Calculated properties

formula & symmetry & case & functional & surface electron affinity [eV] \\
\hline
AlAuS$_{2}$(11$\bar{2}$0) & P6$_{3}$/mmc, No. 194 & AlAuS2-terminated, with AlAuS2 beneath, from the bulk band edges & DFT-r2SCAN & 4.3 \\
Li2CdSiS4 & Pmn21 & (120) surface, ending in Li over S, Cd, half a plane of S and S, from the bulk band edges & DFT-HSE06 & 2.7 \\
PdGdKO$_{3}$(1 0 0) & C2/m, No. 12 & 6.3 Å film & DFT-HSE06 & 1.8 \\
PbAgLa(11$\bar{2}$0) & P6$_{3}$mc, No. 186 & 4.9 Å film & DFT-PBEsol & 3.7 \\
tarapacaite (potassium chromate(VI)) & - & (0 1 0) face, O-terminated, with K$_{2}$CrO$_{2}$ beneath, from the bulk band edges & DFT-HSE06 & 3.1 \\
AgAl2CuTe4 (102) surface & I-4, no. 82 & top layer Te, then AgCuAl2Te3, from the bulk band edges & r2SCAN+rVV10 & 3.5 \\
Mo$_{2}$VCsO$_{8}$(10$\bar{1}$0) & P$\bar{3}$m1, No. 164 & 4.9 Å film & DFT-PBEsol & 4.8 \\
K$_{2}$GeAs$_{2}$(1 3 0) & Ibam, No. 72 & K-terminated, with As and As beneath, from the bulk band edges & DFT-HSE06 & 1.3 \\
Ag$_{2}$GeS$_{3}$(0 1 0) & P2$_{1}$/c, No. 14 & 9.7 Å film & DFT-r2SCAN & 4.2 \\
Al$_{3}$O$_{3}$N(1 0 0) & Pnma, No. 62 & terminated by a half layer of Al$_{2}$O$_{2}$, with AlON beneath, from the bulk band edges & DFT-HSE06 & 0.7 \\
AlCdCuS$_{3}$(0 1 0) & Cm, No. 8 & AlCdCuS3-terminated, with AlCdCuS3 beneath, from the bulk band edges & DFT-r2SCAN & 4.0 \\
AlSiO$_{4}$H phase Egg(0 0 1) & - & O-terminated, with SiH beneath, from the bulk band edges & DFT-HSE06 & -0.1 \\